crystal & space group & functional & result \\
\hline
Ti2GaN MAX phase & - & PBEsol & unit cell volume (8 atoms) 101.2 Å³; volume per atom 12.65 Å³ \\
ZnSc2CrO6 & #14 & r2SCAN+U & cell volume V 440.0 Å³; number of formula units Z 4 \\